Calculated properties

When LaSnBi [Cmcm] is calculated with rev-vdW-DF2, the unit cell volume is 370.7 Å³, the number of atoms in the cell is 12 and the volume per atom is 30.89 Å³. When Hf2ZrC3 [Immm] is calculated with PBEsol, the unit cell volume (Z = 2) is 148.6 Å³. We ran PBEsol on Co7Ge3Si [P-6m2] and found that its cell volume (Z = 1) is 126.8 Å³. We ran r²SCAN on InAlCd4Sr2Si2 [C2] and found that its volume of the unit cell is 477.8 Å³ and its number of formula units Z is 2. We ran MACE-MPA-0 (machine-learned potential) on Zn6Mg2CaSr7 [Fmm2] and found that its unit cell volume (64 atoms) is 1991 Å³. When NbCu2KSe4 [Ama2] is calculated with r2SCAN+rVV10, the cell volume V is 808.3 Å³ and the number of formula units Z is 4. When BaSrBiBr [R-3m] is calculated with r²SCAN, the unit-cell volume (hexagonal axes) is 1019 Å³, the number of atoms in the cell is 24 and the volume per atom is 42.47 Å³. We ran PBEsol on AgLaSrSeTe2 [Cmcm] and found that its volume of the unit cell is 704.2 Å³, its number of atoms in the cell is 24 and its volume per atom is 29.34 Å³. We ran PBE on Pd [Fm-3m] and found that its cell volume V (4 atoms) is 61.45 Å³. When BPS4 [I222] is calculated with r2SCAN+rVV10, the unit-cell volume is 260.4 Å³, the number of formula units Z is 2 and the volume per atom is 21.70 Å³. When Cd2STe [P-4m2] is calculated with PBEsol, the cell volume is 116.7 Å³ and the number of atoms in the cell is 4. When SnSc6Si2Te3 [C2/m] is calculated with PBEsol (remark: doubtful: it relaxed to a cell whose proportions differ from the given one's by over 8%), the unit cell volume (24 atoms) is 551.8 Å³. We ran r²SCAN on Sn5SSe2Te2 [R3m] and found that its unit-cell volume (hexagonal axes) is 874.5 Å³, its number of atoms in the cell is 30 and its volume per atom is 29.15 Å³. We ran HSE12 on W6TaTi2 [C2/m] and found that its unit cell volume (18 atoms) is 288.3 Å³ and its volume per atom is 16.02 Å³. When Sn2CuMg [Cmcm] is calculated with LDA, the unit-cell volume is 328.5 Å³ and the number of atoms in the cell is 16. We ran BEEF-vdW on orthorhombic perovskite ScLaO3 and found that its cell volume V is 273.2 Å³, its number of atoms in the cell is 20 and its volume per atom is 13.66 Å³.